Computed values

compound & symmetry & system & method & remark & result \\
\hline
GaSb (gallium antimonide) & - & - & strained cells' stresses (r²SCAN+rVV10) & - & input longitudinal modulus for the AMSET calculation 102 GPa \\
RbLiSiF6 & P312, No. 149 & - & r2SCAN & - & enthalpy of formation -3.38 eV per atom \\
Ca2AgGaF8 (calcium silver gallium fluoride) & Cmmm, No. 65 & - & r2SCAN & - & Pugh's ductility index (B/G) 3.67; longitudinal speed of sound 5.12 km/s; sound velocity vT (shear mode) 2.29 km/s; mean sound velocity vm 2.58 km/s; Debye temperature (ΘD) 314 K; κL,min 0.90 W/mK \\
Ba3YbNb2O9 (barium ytterbium niobium oxide) & P-3m1, No. 164 & - & r2SCAN & - & bare plasma frequency ωpl 1.19 eV; Fermi velocity vF (rms) 1.25 ×10⁵ m/s; ρ0 × λ 60.4 ×10⁻¹⁶ Ω m²; plasma frequency along the direction where it is lowest 1.16 eV; maximum plasma frequency 1.21 eV; ρλ along the most favorable axis 58.2 ×10⁻¹⁶ Ω m² \\
U4Co3Ni intermetallic & Pmm2, No. 25 & - & derived from the RPA on the volume (on r²SCAN's orbitals) & - & density (RPA) 14.62 g/cm³ \\
Rb3I2Br & P-3m1 & - & r²SCAN+rVV10 & - & volume per atom 45.6 A^3/atom \\
CrB-type WB & - & - & PBEsol+SOC & - & energy below which phonons contribute half of the electrical resistivity at 77 K 17 meV \\
K5TcO6 & C2/m & - & r²SCAN shifted to the HSE06 gap & - & direct absorption onset at α = 1 μm⁻¹ 3.14 eV; calculated absorption onset energy minus bandgap 0.26 eV; direct absorption onset at α = 10 μm⁻¹ 3.46 eV; absorption coefficient at 589 nm from direct transitions 0.00 per μm; limiting efficiency of a 0.5-micrometre-thick solar cell based on the direct absorption spectrum 3.2 % \\
YSeF & P21/m, No. 11 & zirconium on the yttrium site, on the 2e position, fractional coordinates 0.54, 0.25, 0.37 & r²SCAN with HSE06 band edges & - & zero-phonon transition energy for hole capture by the q = 0 defect 2.10 eV; relaxation energy E_rel (hole capture, initial charge 0) 0.39 eV; mean energy of the phonons coupled to hole capture by a centre of charge 0 27 meV; lower bound to the Huang-Rhys S factor for hole capture at a centre in charge state 0 14.5; classical energy barrier for hole capture by multiphonon emission at charge 0 1.89 eV; luminescence band maximum for radiative capture of a hole by the defect with charge 0 1.71 eV \\
Cs2Na2NpTe4 & C2/m & - & r²SCAN+rVV10 & - & E_hull 49 meV per atom; cohesive energy 3.29 eV per atom; ρ_calc 5.11 g/cm³; formation energy per atom including spin-orbit coupling -1.197 eV per atom \\
Y5Pt2In & I4/mcm & - & r2SCAN & - & μ_0M_s 0.032 T; spin polarization at the Fermi level -2 % \\
KLiTiN2 (potassium lithium titanium nitride) & C2/m, No. 12 & - & r2SCAN & - & energy separation between the two highest valence bands 0.16 eV \\
GaCr3N2 (gallium chromium nitride) & Cmcm, No. 63 & - & r2SCAN & - & shear modulus 129 GPa; Young's modulus (Y) 310 GPa; Poisson's ratio (μ) 0.20; ρ_calc 6.52 g/cm³; incompressibility K 174 GPa; elastic anisotropy (universal index) 0.04 \\
Nb2CTeS & P3m1, No. 156 & - & r2SCAN & - & electrical resistivity along the a axis at 300 K 96 micro-ohm cm; electrical resistivity along the c axis at 300 K 1700 micro-ohm cm \\
Sr2YTaO6 (strontium yttrium tantalum oxide) & P21/c, No. 14 & nitrogen on the oxygen site, 4e (0.35, 0.23, 0.04), under optimal growth conditions for forming this defect & r²SCAN with HSE06 band edges & further charges may be stable & formation energy in the +3 charge state with the Fermi level at the valence band maximum -2.71 eV; formation energy in the +2 charge state with the Fermi level at the valence band maximum -1.60 eV; formation energy in the 0 charge state with the Fermi level at the valence band maximum 2.09 eV; formation energy in the -1 charge state with the Fermi level at the valence band maximum 4.30 eV \\
SrScCoRuAg & P3m1 & - & r2SCAN & the magnetic order is undecided & max. atomic moment 1.69 μ_B; μ_0M_s 0.13 T; spin polarization ratio at the Fermi energy (absolute value) 29 %; energy gain of the FM state over the most stable alternative spin configuration 1 meV per magnetic atom \\